| formula | space group | system | functional | remark | result |
|---|---|---|---|---|---|
| (001) La₂MgIn₈ surface | P4/mmm | top layer Mg, then 2 In | r²SCAN | - | E_vac − EF 3.43 eV |
| MgMn₅Cr(PO₄)₆ | P1 | - | r2SCAN+U | - | effective mass mn* for electrons 7° away from [11̄0] 1.2 m₀; effective mass mn* for electrons 8° away from [111] 3.7 m₀; effective mass mn* for electrons 20° away from [111̄] 6.8 m₀ |
| Ho₄IrIn | F4̄3m | - | r²SCAN | - | mean atoms-in-molecules (AIM) charge on Ho 1.06 e; mean atoms-in-molecules (AIM) charge on Ir -2.70 e; mean atoms-in-molecules (AIM) charge on In -1.53 e |
| NbAg3 | P4/nmm | - | PET-OMat-S (machine-learned potential) | without LO-TO splitting | maximum zone-center phonon frequency (no LO-TO splitting) 213 cm^-1 |
| hexagonal InGaO₃ | - | Ru substitutional on Ga (Ru_Ga), 1 in every 6 substituted | r²SCAN | doubtful | maximum local spin moment 1.958 μ_B |
| BeSiAsP | Cc | - | r²SCAN | - | compression modulus 92 GPa |
| Co₅PtS₈ | F4̄3m | at 300 kelvin | r²SCAN | metallic, and in good metals electrons carry most of the heat; the lattice part leaves out scattering by electrons, so may be too high | κph 11 W/m·K; isotopically pure lattice thermal conductivity 11 W/m·K; polycrystalline lattice thermal conductivity (100 nm grain size) 5.5 W/m·K; lattice thermal diffusivity αL 4.4 mm²/s; constant-volume heat capacity 2.38 MJ/(m³ K); heat-capacity-weighted anharmonic linewidth (% of frequency) 0.66 |
| Be3WN4 | P-43m | - | HSE | - | theoretical smallest direct band-gap energy Eg,dir 4.51 eV; ρ 6.25 g/cm3; energy above the lowest-energy combination of other phases 68 meV/atom |
| YMg₂Pd | Cmcm | - | r²SCAN | - | absorption cross section per unit volume of a small sphere in water from 400 to 700 nm 25 μm²/μm³; absorption cross section per unit volume of a small sphere in water from 700 to 1350 nm 4.9 μm²/μm³ |
| Fe₄Pd₃Pt | Pmma | - | r²SCAN | - | Fe 3d contribution to N(EF) in states per eV per Fe atom 0.86; Pd 4d contribution to N(EF) in states per eV per Pd atom 0.21; Pt 5d contribution to N(EF) in states per eV per Pt atom 0.23 |
| Na₃NdHo₂Se₆ | C2/m | - | r2SCAN+rVV10 | - | ΔHf -1.98 eV/atom |
| SrYAlS₄ | P2₁/m | - | r²SCAN | - | density of states effective mass for electrons 0.58 m₀; effective density of states at the conduction band edge at 300 K 1.1e+19 cm^-3; spacing of the two lowest CBs 1.05 eV; effective hole mass 0.91 m₀; m*_DOS,h 1.6 m₀; NV (300 K) 5.2e+19 cm^-3 |